Compound & Space group & Case & Method & Remark & Result \\
\hline
C20H14BrClN2O2 & #2 & - & r2SCAN + spin-orbit coupling & - & spin-splitting energy ΔE (VB) 0.00 meV; α (VB spin splitting) 0.00 eV Å; conduction-band spin splitting 0.00 meV; k-linear conduction-band spin-splitting coefficient 0.00 eV Å \\
ordered Mg0.75Hg0.25Te & #215 & under 2 GPa & hybrid DFT (HSE06) & - & lowest optical phonon frequency at Γ (imaginary shown as negative) 29.93 1/cm \\
ZnCo2Se4 & Fd-3m & holes & r2SCAN + spin-orbit coupling & The undoped crystal's own electrons and holes change the coefficient by 10 μV/K or more up to 10¹⁸ per cm³ at 300 K, up to 10²⁰ at 600 K and up to 10²⁰ at 900 K, and the second set's often at heavier doping and lower temperature too. Those values, of which some even have their sign reversed, hang on the gap, and on giving electrons and holes the same relaxation time. r2SCAN usually makes a gap too narrow. HSE06 gives these bands a gap of 0.91 eV & thermoelectric power (TEP) at 900 K with doping of 1e+18 per cubic centimetre -122 uV/K; thermoelectric power (TEP) at 900 K with doping of 1e+19 per cubic centimetre -99 uV/K; thermoelectric power (TEP) at 900 K with doping of 1e+20 per cubic centimetre 98 uV/K; thermoelectric power (TEP) at 900 K with doping of 1e+21 per cubic centimetre 141 uV/K \\
ordered Ga0.5Al0.25In0.25Se0.5S0.5 & #156 & (2+2) SL & r2SCANh & - & calculated band gap E_g 1.94 eV \\
Sc6PdGa3 & P21/m & - & DFT (r2SCAN) & - & mean Bader atomic volume of scandium 13.1 Å^3; mean Bader atomic volume of palladium 31.2 Å^3; mean Bader atomic volume of gallium 28.9 Å^3 \\
ZrGa2 & P6/mmm & - & DFT-PBEsol & - & calculated band gap E_g 0.00 eV \\
alpha-Al2O3 & R-3c & Li on Al's site & hybrid DFT (HSE06) & the host may rearrange around Li_Al(+1) & (+1/0) defect level above the top of the valence band 0.80 eV; donor ionization energy (+1/0) 7.30 eV \\
Hf2NiGe2 & C2/m & - & DFT (r2SCAN) & - & principal EFG component V_zz at the Ni site 1.82 ×10²¹ V/m²; Ni quadrupolar asymmetry parameter η_Q 0.86; Ni quadrupolar coupling constant C_Q (absolute value) 7.14 MHz; highest nuclear quadrupole resonance frequency of nickel 3.99 MHz \\